DFT results

According to r2SCAN + SOC, RbYVCl6 in P-31c has a V orbital magnetic moment (spin quantization axis along c) of -0.024 Bohr magnetons and an orbital moment μL of V with magnetisation parallel to [1 1̄ 0] of -0.024 Bohr magnetons.

According to r²SCAN, HfZr4TiSi4 in P4/m has a magnetization M of 0.00 Bohr magnetons per atom.

According to r²SCAN, Hf2Fe2Zn in Immm has an elastic stiffness constant C11 of 193 GPa, an elastic stiffness constant C12 of 107 GPa, an elastic stiffness constant C13 of 108 GPa, an elastic stiffness constant C22 of 193 GPa, an elastic stiffness constant C23 of 79.8 GPa and an elastic stiffness constant C33 of 200 GPa.

According to r²SCAN, Hf₂Pd₃Pt₃ in Pmmm has a compression modulus of 223 GPa.

According to r2SCAN+U, Ba3CoMn2O9 in C2/m has an average Bader charge of Ba of 1.62 e, an average Bader charge of Co of 1.60 e, an average Bader charge of Mn of 1.97 e and an average Bader charge of O of -1.16 e.

According to r²SCAN, CsBa₂W₂ReO₁₂ in C2/c has a formation energy per atom of -2.59 eV per atom.

At the r2SCAN + SOC level, conduction electrons in Mg₂CdTeSe₂ in Cmc2₁ shows a Seebeck coefficient S at T = 600 K and doping concentration 1e+18 cm⁻³ of -372 μV K⁻¹, a Seebeck coefficient S at T = 600 K and doping concentration 1e+19 cm⁻³ of -186 μV K⁻¹ and a Seebeck coefficient S at T = 600 K and doping concentration 1e+20 cm⁻³ of -58 μV K⁻¹.

According to r2SCAN with HSE06's shift, amorphous S₄₆Te₃₄Si₂₀ (remark: a learned potential made the glass) has a n at 1550 nm of 2.740.

According to r²SCAN, Nb₁₄WSb in Cmmm has a volume of 18.0 Å³ per atom.

According to r²SCAN, MnCrN₂ in I4̄2d has a Drude plasma energy ħΩ_p of 1.48 eV, an rms band velocity at the Fermi level of 2.59 ×10⁵ m/s, a product of electrical resistivity ρ and carrier mean free path λ of 61.0 ×10⁻¹⁶ Ω m², a minimum plasma frequency of 1.39 eV, a maximum plasma energy ħω_p of 1.52 eV and a ρλ along the most favorable axis of 57.9 ×10⁻¹⁶ Ω m².

According to r²SCAN, the (110) surface of Fe3Co in Cmcm (ending in FeCo over 2 Fe) has a vacuum work function of 4.24 eV.

At the G0W0 from r2SCAN level, LiPdSn in P4/nmm shows an inelastic lifetime τ of 2 eV electrons in the G0W0 approximation of 3.8 fs, an electron inelastic mean free path λ at 2 eV in the G0W0 approximation of 3.5 nm, an electron inelastic mean free path λ at 5 eV in the G0W0 approximation of 1.5 nm, a quasihole lifetime at 2 eV from one-shot GW of 6.2 fs and an inelastic mean free path (IMFP) of 2 eV holes from G₀W₀ of 3.0 nm.